Simulation summary

Task: estimate the r2SCAN+U result for the chromium osmium oxide CrOsO4 in #65.
Answer: volume 10.3 A^3/atom

Q: What does r2SCAN give for Sr2BiNbO6 in R3?
A: The volume is 15.5 A^3/atom.